{"compound": "As2O3", "space_group": "No. 160", "method": "r²SCAN+rVV10", "unit-cell volume (hexagonal axes, 15 atoms) [Å³]": 267.9}
{"compound": "ordered CdS0.375Se0.625", "space_group": "No. 160", "method": "PET-OMat-S+D3(BJ) (machine-learned potential)", "unit-cell volume (hexagonal axes, 48 atoms) [Å³]": 1313}
{"compound": "LaAgSb2", "space_group": "P4/nmm", "method": "DFT (LDA)", "cell volume [Å³]": 198.3, "number of atoms in the cell": 8}
{"compound": "SnSi2O6", "space_group": "No. 5", "method": "rigid-ion Morse (force field)", "remark": "doubtful: it relaxed to a cell whose proportions differ from the given one's by over 8%", "cell volume V [Å³]": 266.7, "number of atoms in the cell": 18}
{"compound": "GeTiO3", "space_group": "No. 99", "method": "r²SCAN+rVV10+SOC", "unit cell volume [Å³]": 61.70, "number of formula units Z": 1}
{"compound": "PdAu", "space_group": "No. 166", "method": "DFT-PBEsol", "volume of the unit cell (hexagonal axes) [Å³]": 95.52, "number of formula units Z": 3}
{"compound": "CoPd2Te2", "space_group": "Ibam", "method": "DFT (r2SCAN)", "conventional cell volume (Z = 4) [Å³]": 367.0}
{"compound": "GaF3", "space_group": "No. 167", "method": "DFT-PBEsol", "unit cell volume (hexagonal axes, 24 atoms) [Å³]": 283.6}